Computed values

- wurtzite silicon carbide: optB88-vdW unit-cell volume 42.05 Å³, number of formula units Z 2